Calculated properties

Er3CuSnS7 (space group #173), erbium vacancy by r2SCAN with HSE06 band edges (remark: further charges may be stable) => luminescence band width at 300 K for capture of an electron by the defect with charge -2 0.36 eV